r²SCAN predicts that ZnRu₆Si₅ [Immm] has a reflectance dip wavelength of 740 nm and a reflectivity at the dip of 24 %.
r²SCAN gives NbZr₃Hf₃N₈ [R3̄m] a reflectance dip wavelength of 500 nm and a reflectivity at the dip of 6 %.
r²SCAN gives SrNiIrB2 [I-4m2] a reflectance dip wavelength of 440 nm and a reflectivity at the dip of 34 %.
r²SCAN predicts that Sc5Ru4Cu [P4/mmm] has a reflectance dip wavelength of 650 nm and a reflectivity at the dip of 39 %.
r²SCAN predicts that UAsSe [P4/nmm] has a reflectance dip wavelength of 510 nm and a reflectivity at the dip of 28 %.
r²SCAN predicts that Y₈As₃NSe₄ [R3̄m] has a reflectance dip wavelength of 630 nm and a reflectivity at the dip of 12 %.
r²SCAN gives Ga₅AuMg₆ [Cmmm] a reflectance dip wavelength of 460 nm and a reflectivity at the dip of 57 %.
r²SCAN+U gives Sr4NiFe3O12 [Im-3m] a reflectance dip wavelength of 610 nm and a reflectivity at the dip of 19 %.
r²SCAN predicts that Al₂RhCo [P4/mmm] has a reflectance dip wavelength of 510 nm and a reflectivity at the dip of 43 %.
r²SCAN predicts that Pt₃SrO₄ [Pm3̄n] has a reflectance dip wavelength of 490 nm and a reflectivity at the dip of 27 %.
r²SCAN gives Y₆ON₅ [C2/m] a reflectance dip wavelength of 730 nm and a reflectivity at the dip of 1 %.
r²SCAN predicts that Ba3NiSn4 [Pmmn] has a reflectance dip wavelength of 620 nm and a reflectivity at the dip of 39 %.
r²SCAN predicts that Ca2AgGa [Fm-3m] has a reflectance dip wavelength of 580 nm and a reflectivity at the dip of 36 %.
r²SCAN predicts that Zr₃HfN [Pm3̄m] has a reflectance dip wavelength of 460 nm and a reflectivity at the dip of 50 %.
r²SCAN gives Al₄GaW [P6₃22] a reflectance dip wavelength of 430 nm and a reflectivity at the dip of 56 %.
r²SCAN gives RuNi₂Sc₈ [C2/m] a reflectance dip wavelength of 510 nm and a reflectivity at the dip of 45 %.